r²SCAN+rVV10 run on Si-N glass (34 at.% N, balance Si, ρ = 2.551 g/cm³) (remark: a learned potential made the glass) finished: vibrational entropy at 300 K = 1.74 k_B per atom, zero-point energy = 86.7 meV/atom
r²SCAN+rVV10 run on Si₀.₆₁Ti₀.₃Nb₀.₀₉O₂.₀₄ glass (remark: a learned potential made the glass) finished: vibrational entropy at 300 K = 1.94 k_B per atom, zero-point energy = 92.6 meV/atom
r2SCAN run on Hf5Sn3O (P63/mcm) finished: energy above hull = 65 meV/atom, cohesive energy = 5.87 eV/atom, states at Fermi level = 0.47 per eV per atom, unenhanced Sommerfeld coefficient = 10.08 mJ/(mol K²), density = 12.26 g/cm³, formation energy with spin-orbit coupling = -0.933 eV/atom
r2SCAN run on Y₂Pt₃Al (P6₃/mmc, no. 194) finished: energy above hull = 49 meV/atom, cohesive energy = 6.07 eV/atom, states at Fermi level = 0.45 per eV per atom, unenhanced Sommerfeld coefficient = 6.42 mJ/(mol K²), density = 11.85 g/cm³, formation energy with spin-orbit coupling = -1.240 eV/atom
r2SCAN run on NdBi₂O₄Cl (P4/mmm, no. 123) finished: isochoric heat capacity (50 K) = 48.8 J/(mol K), isochoric heat capacity (100 K) = 95.2 J/(mol K), isochoric heat capacity (200 K) = 148.0 J/(mol K), isochoric heat capacity (298 K) = 171.2 J/(mol K), isochoric heat capacity (600 K) = 191.2 J/(mol K), isochoric heat capacity (1000 K) = 196.8 J/(mol K)
PET-OMAD-S (machine-learned potential) run on chalcopyrite CdSiSb₂ finished: lowest optical phonon at the zone centre (negative if imaginary) = 33.62 cm⁻¹, mean linear thermal expansion coefficient at 300 K = 5.233 10⁻⁶/K, mean Grüneisen parameter at 300 K = 0.591, heat capacity at constant pressure at 300 K = 93.88 J/(mol K), entropy at 298.15 K = 158.84 J/(mol K)
r²SCAN+rVV10 run on K₂MgBr₆ (C2/m, no. 12) finished: energy above hull = 110 meV/atom, cohesive energy = 2.77 eV/atom, states at Fermi level = 0.11 per eV per atom, unenhanced Sommerfeld coefficient = 2.25 mJ/(mol K²), density = 3.42 g/cm³
r2SCAN run on inverse perovskite Ti₃InN finished: heat capacity at constant pressure at 300 K = 111.0 J/(mol K), specific heat at 300 K = 0.407 J/(g K), electrons part of heat capacity = 2.5 J/(mol K)
r²SCAN, harmonic run on MgHf₃N (Cmcm, no. 63) finished: ratio of the lowest phonon gap's upper edge to its lower (1 if there is no gap) by r2SCAN = 1.06, zero-point energy by r2SCAN = 41.3 meV per atom, vibrational entropy at 298 K by r2SCAN = 151.5 J/(mol K)
r2SCAN run on CaPdGe (P6̄2m, no. 189) finished: energy above hull = 121 meV/atom, cohesive energy = 4.07 eV/atom, states at Fermi level = 0.39 per eV per atom, unenhanced Sommerfeld coefficient = 2.76 mJ/(mol K²), density = 6.19 g/cm³
PBEsol+DMFT run on Ti₃Fe₆InGa₂ (Immm, no. 71) finished: electronic heat capacity coefficient γ = 65.81 mJ/(mol K²)
r2SCAN run on Ti₂Ta₈Ru (C2/m, no. 12) finished: energy above hull = 84 meV/atom, cohesive energy = 7.29 eV/atom, states at Fermi level = 1.16 per eV per atom, unenhanced Sommerfeld coefficient = 30.2 mJ/(mol K²), density = 14.33 g/cm³, formation energy with spin-orbit coupling = -0.088 eV/atom
r2SCAN run on MoPt₂GeSi₂ (Pmc2₁, no. 26) finished: energy above hull = 10 meV/atom, cohesive energy = 5.58 eV/atom, states at Fermi level = 0.19 per eV per atom, unenhanced Sommerfeld coefficient = 2.70 mJ/(mol K²), density = 11.26 g/cm³, formation energy with spin-orbit coupling = -0.529 eV/atom
r2SCAN run on LaAuO (P4/nmm, no. 129) finished: isochoric heat capacity (50 K) = 31.5 J/(mol K), isochoric heat capacity (100 K) = 46.8 J/(mol K), isochoric heat capacity (200 K) = 61.8 J/(mol K), isochoric heat capacity (298 K) = 67.8 J/(mol K), isochoric heat capacity (600 K) = 72.9 J/(mol K), isochoric heat capacity (1000 K) = 74.1 J/(mol K)
r²SCAN+rVV10 run on MnAlTe₄ (P2/m, no. 10) finished: energy above hull = 82 meV/atom, cohesive energy = 3.22 eV/atom, states at Fermi level = 0.41 per eV per atom, unenhanced Sommerfeld coefficient = 5.88 mJ/(mol K²), density = 6.00 g/cm³, formation energy with spin-orbit coupling = -0.351 eV/atom
r²SCAN+rVV10 run on Sr4Se3S (R-3m) finished: vibrational entropy (50 K) = 35.2 J/(mol K), vibrational entropy (100 K) = 114.4 J/(mol K), vibrational entropy (200 K) = 232.0 J/(mol K), vibrational entropy (298 K) = 307.2 J/(mol K), vibrational entropy (600 K) = 444.0 J/(mol K), vibrational entropy (1000 K) = 545.6 J/(mol K)